Simulation summary

formula; symmetry; method; result
ZnNi5Se8; F-43m; r2SCAN; "Ni–Se nearest-neighbor distance 2.35 Å; Zn–Se nearest-neighbor distance 2.40 Å"
BaSrLa2Ir intermetallic; P4/mmm, No. 123; r2SCAN; "La–Ir nearest-neighbor distance 2.84 Å; Sr–Ir nearest-neighbor distance 3.16 Å; Ba–Sr nearest-neighbor distance 4.02 Å"
Ba8AgAu2P (barium silver gold phosphide); P2/m, No. 10; r2SCAN; "Ba–P nearest-neighbor distance 3.18 Å; Ba–Au nearest-neighbor distance 3.27 Å; Ba–Ag nearest-neighbor distance 3.37 Å"
KFe2O4(O2); P-1, No. 2; r²SCAN+U; "first-neighbor distance r(O–O) 1.22 Å; Fe–O nearest-neighbor distance 1.76 Å; K–O nearest-neighbor distance 2.66 Å"